Task: estimate the WC result for tetragonal NbRuNiSi₂ (I4̄m2, no. 119).
Answer: computed band gap 0.00 eV

Q: What does DFT-r2SCAN give for tetragonal Sn₂GeSi (P4̄m2, no. 115) (ε_biax = +3.6% in the (001) plane, all other strains zero)?
A: The computed band gap is 0.00 eV.